## NbMo (Cmmm)
GGA-PBEsol results
unit-cell volume: 65.10 Å³
number of formula units Z: 2

## ScB4N5 (R3m)
GGA-PBEsol results
unit-cell volume (hexagonal axes, 30 atoms): 214.6 Å³

## Hf3MnN (Cmcm)
GGA-PBEsol results
unit-cell volume (Z = 4): 303.7 Å³

## In3PAs2 (Imm2)
TPSS results
unit-cell volume (Z = 2): 339.1 Å³

## Sc4InC2Pb (P-6m2)
GGA-PBEsol results
unit-cell volume (Z = 1): 145.4 Å³
volume per atom: 18.18 Å³

## HoAu2 (I4/mmm)
B3LYP results
unit-cell volume: 130.1 Å³
number of formula units Z: 2
volume per atom: 21.69 Å³

## Zn2Co3O8 (P63mc)
r2SCAN+U results
unit-cell volume (Z = 2): 254.3 Å³

## Cs5Rb2OCl (Cmc21)
r2SCAN+rVV10 results
unit-cell volume: 2512 Å³
number of formula units Z: 4
volume per atom: 69.79 Å³

## ordered Na0.5Li0.5Ba0.5Sr0.5H3 (I-4m2)
SevenNet-l3i5 (machine-learned potential) results
unit-cell volume (20 atoms): 265.1 Å³

## TiW (Fd-3m)
LDA results
unit-cell volume: 245.1 Å³
number of formula units Z: 8

## Zr2O3(TeO3) (P21)
r²SCAN results
unit-cell volume (Z = 2): 235.1 Å³

## YMnSi (Pnma)
r²SCAN results
unit-cell volume: 230.6 Å³
number of formula units Z: 4

## BaSO4 (Pnma)
r2SCAN+D3 results
unit-cell volume: 343.2 Å³
number of atoms in the cell: 24

## RbHgF2Br (P21/m)
GGA-PBEsol results
unit-cell volume: 257.6 Å³
number of atoms in the cell: 10
volume per atom: 25.76 Å³

## silicon carbide (P3m1)
r²SCAN results
unit-cell volume (10 atoms): 103.3 Å³
volume per atom: 10.33 Å³

## ScAlGaN3 (P3m1)
GGA-PBEsol results
unit-cell volume (Z = 1): 57.92 Å³